r²SCAN gives MgInZrN$_{3}$ in P2$_{1}$, monoclinic a crystallographic density D$_{x}$ of 5.17 g cm⁻³, an energy relative to competing phases of 97 meV per atom and a cohesive energy of 5.04 eV atom⁻¹.
GGA-PBEsol gives Ba$_{2}$SeS$_{2}$ in C2/m, monoclinic a crystallographic density D$_{x}$ of 4.645 g cm⁻³, a mean nearest-neighbor separation of 2.780 Å, a lattice constant a of 7.999 Å, a length of lattice vector b of 5.960 Å, a unit-cell edge length c of 6.364 Å and a β angle of the conventional unit cell of 100.2 degrees.
r²SCAN gives GaS in R-3m a crystallographic density D$_{x}$ of 3.75 g cm⁻³, an energy relative to competing phases of 5 meV per atom and a cohesive energy of 3.67 eV atom⁻¹. Measurements on GaS (hexagonal (lamellar), P63/mmc) find a density of 3.86 g/cm³.
r²SCAN predicts that VFe$_{2}$Ir in P4/mmm, tetragonal has a crystallographic density D$_{x}$ of 11.5 g cm⁻³.
r²SCAN gives ThAl$_{4}$C$_{4}$ in P-3m1, trigonal a crystallographic density D$_{x}$ of 5.43 g cm⁻³, an energy relative to competing phases of 82 meV per atom and a cohesive energy of 5.89 eV atom⁻¹.
r²SCAN+rVV10 gives glassy 35.6ZrO$_{2}$·32.2TiO$_{2}$·14.9Al$_{2}$O$_{3}$·17.2HfO$_{2}$ (remark: a learned potential made the glass) a mass density ρ$_{m}$ of 5.20 g cm⁻³.
r²SCAN gives marcasite-type RuAs$_{2}$ in Pnnm, orthorhombic a crystallographic density D$_{x}$ of 8.24 g cm⁻³, an energy relative to competing phases of -139 meV per atom and a cohesive energy of 4.46 eV atom⁻¹. Measurements on RuAs2 (Pnnm) find a density of 8.25 g/cm³ (marcasite, from X-ray cell).
r²SCAN predicts that La$_{2}$TiAu$_{4}$O$_{2}$ in P4/mmm, tetragonal has a crystallographic density D$_{x}$ of 10.18 g cm⁻³, an energy relative to competing phases of 315 meV per atom, a cohesive energy of 5.02 eV atom⁻¹ and a Fermi-level density of states of 0.33 per eV per atom.
rev-vdW-DF2 predicts that SF$_{4}$ in Fdd2, orthorhombic has a crystallographic density D$_{x}$ of 2.24 g cm⁻³ and an energy relative to competing phases of 13 meV per atom.
r²SCAN gives Pr$_{3}$Au$_{3}$Bi$_{4}$ in I-43d, cubic a crystallographic density D$_{x}$ of 11.19 g cm⁻³ and an energy relative to competing phases of -54 meV per atom.
r²SCAN predicts that Lu$_{4}$Co$_{6}$NiGa in R-3m, rhombohedral has a crystallographic density D$_{x}$ of 10.78 g cm⁻³, a cohesive energy of 4.73 eV atom⁻¹ and a Fermi-level density of states of 0.583 per eV per atom.
r²SCAN+rVV10 gives glassy Ge$_{30}$Sb$_{15}$Te$_{18}$Se$_{37}$ (remark: a learned potential made the glass) a mass density ρ$_{m}$ of 5.09 g cm⁻³.
GGA-PBEsol predicts that Ti2AsTe2 in R-3m has a crystallographic density D$_{x}$ of 6.45 g cm⁻³, an energy relative to competing phases of -9 meV per atom and a Fermi-level density of states of 0.48 per eV per atom.
r²SCAN+rVV10 predicts that Ca$_{5}$Sb$_{3}$ in P6$_{3}$/mcm, hexagonal has a crystallographic density D$_{x}$ of 3.85 g cm⁻³, an energy relative to competing phases of 9 meV per atom, a cohesive energy of 3.62 eV atom⁻¹ and a Fermi-level density of states of 0.09 per eV per atom.
r²SCAN predicts that Bi(CO3)F in P-62m has a crystallographic density D$_{x}$ of 6.76 g cm⁻³.
r²SCAN gives CaGa6Al2 in Immm a crystallographic density D$_{x}$ of 4.85 g cm⁻³.
r²SCAN+rVV10 predicts that glassy 59.5Al$_{2}$O$_{3}$·20.7B$_{2}$O$_{3}$·19.8SiO$_{2}$ (remark: a learned potential made the glass) has a dens. of 2.817 g cm⁻³, a Young's modulus of elasticity of 119.013 GPa, an average cation coordination of 4.188, a mean bond length ⟨d⟩ of 1.716 Å and a per-atom formation energy of -3.016 eV atom⁻¹.
r²SCAN predicts that Sr$_{2}$CuPBi in P2$_{1}$/m, monoclinic has a crystallographic density D$_{x}$ of 5.315 g cm⁻³, a mean nearest-neighbor separation of 2.593 Å, a lattice constant a of 7.490 Å, a length of lattice vector b of 4.348 Å, a unit-cell edge length c of 9.672 Å and a β angle of the conventional unit cell of 108.2 degrees.
HSE gives HgZn4S3Se2 in Imm2 a crystallographic density D$_{x}$ of 5.330 g cm⁻³, a mean nearest-neighbor separation of 2.405 Å, a lattice constant a of 3.961 Å, a length of lattice vector b of 3.978 Å, a unit-cell edge length c of 28.32 Å and an average distance from the Hg site to its 4 nearest neighbors of 2.592 Å.
r²SCAN+rVV10 predicts that glassy 66.7In$_{2}$O$_{3}$·33.3SiO$_{2}$ (remark: a learned potential made the glass) has a dens. of 5.973 g cm⁻³, a Young's modulus of elasticity of 93.525 GPa, an average cation coordination of 5.280, a mean bond length ⟨d⟩ of 2.072 Å and a per-atom formation energy of -2.039 eV atom⁻¹.
r²SCAN predicts that V$_{4}$Cr$_{3}$ in Cm, monoclinic has a crystallographic density D$_{x}$ of 6.73 g cm⁻³.
r²SCAN+D3(BJ) gives CGa$_{4}$Cl$_{6}$O in R3m, rhombohedral (at 1 GPa) a crystallographic density D$_{x}$ of 3.009 g cm⁻³, a mean nearest-neighbor separation of 1.983 Å and an average Ga-site bond length (first coordination sphere) of 2.230 Å.
r²SCAN+U gives NiAs-type MgO in P6$_{3}$/mmc, hexagonal a crystallographic density D$_{x}$ of 3.55 g cm⁻³. Experiment gives MgO (Fm-3m) a density of 3.58 g/cm³ (Irtran 5).
r²SCAN+rVV10 predicts that ScCoBi$_{7}$ in P6$_{3}$/mmc, hexagonal has a crystallographic density D$_{x}$ of 9.52 g cm⁻³, an energy relative to competing phases of 243 meV per atom, a cohesive energy of 2.95 eV atom⁻¹ and a Fermi-level density of states of 0.37 per eV per atom.